First-principles data

Rb₂CrBr₄ (I4/mmm, No. 139) / HSE06 / volume of the unit cell (Z = 2) 495.2 Å³